Calculated properties

1. PdAl2 (space group Fm-3m, cubic): HSE12s volume of the unit cell (Z = 4) 205.0 Å³
2. TiCdGa2 (space group P4/mmm, tetragonal): PBEsol unit cell volume (4 atoms) 65.38 Å³, volume per atom 16.34 Å³
3. bcc niobium: MEAM (force field) unit cell volume 36.02 Å³, number of atoms in the cell 2
4. Sn4PbTe5 (space group I4, tetragonal): r2SCAN conventional cell volume 657.0 Å³, number of formula units Z 2
5. Cs3BiTe3 (space group P213): r2SCAN+rVV10 unit-cell volume 1376 Å³, number of formula units Z 4, volume per atom 49.14 Å³
6. Pt6PbSb (space group P4/mmm, tetragonal): PET-OMat-S (machine-learned potential) unit cell volume 138.7 Å³, number of atoms in the cell 8, volume per atom 17.34 Å³
7. K2NaSrCaY3Mn4O16 (space group P-1, triclinic): r2SCAN volume of the unit cell 675.4 Å³, number of formula units Z 2
8. SrCuO6I (space group P-31c): r2SCAN unit cell volume (18 atoms) 246.3 Å³
9. Nb6Mn4CoPd (space group I4/mmm, tetragonal): r2SCAN unit-cell volume 372.9 Å³, number of formula units Z 2
10. PtI3 (space group C2/c): r2SCAN+rVV10 cell volume V (Z = 8) 1061 Å³
11. Ti4C2PS (space group P-6m2, hexagonal): PBEsol cell volume 97.33 Å³, number of atoms in the cell 8
12. SrSb4O6Br2 (space group I4/mmm, tetragonal): rVV10 conventional cell volume (Z = 2) 483.2 Å³
13. La2B2O4SeS (space group Cm, monoclinic): SevenNet-0 (machine-learned potential) cell volume (Z = 2) 445.1 Å³
14. Y-124 (space group Cmmm, orthorhombic): rVV10 cell volume (30 atoms) 418.2 Å³
15. Ba2SrMgS4 (space group P2/m, monoclinic): MACE-MPA-0 (machine-learned potential) unit cell volume (8 atoms) 224.8 Å³
16. MoSn3S8 (space group R-3m, rhombohedral): MACE-MPA-0 (machine-learned potential) unit cell volume (hexagonal axes, Z = 3) 839.4 Å³
17. HfSn3O8 (space group P2, monoclinic): PBEsol unit cell volume 143.9 Å³, number of formula units Z 1
18. SrAcScO4 (space group I4mm, tetragonal): r2SCAN unit cell volume (14 atoms) 212.0 Å³, volume per atom 15.14 Å³
19. oldhamite (calcium sulfide): PBEsol unit cell volume (8 atoms) 179.3 Å³
20. LiSc2Te4 (space group R-3m, rhombohedral): r2SCAN+rVV10 volume of the unit cell (hexagonal axes) 582.8 Å³, number of atoms in the cell 21
21. MoNb2W3 (space group P4/mmm, tetragonal): optB88-vdW conventional cell volume 99.87 Å³, number of formula units Z 1, volume per atom 16.65 Å³
22. B6PBi3Sb2 (space group P3m1): PET-OMat-S (machine-learned potential) conventional cell volume (Z = 1) 222.7 Å³
23. MgCd2ZnSe4 (space group P3m1, trigonal): SevenNet-0+D3(BJ) (machine-learned potential) unit cell volume (8 atoms) 211.7 Å³, volume per atom 26.47 Å³
24. Hf2ZrSiO8 (space group Cmmm, orthorhombic): MACE-MPA-0 (machine-learned potential) cell volume V 277.8 Å³, number of atoms in the cell 24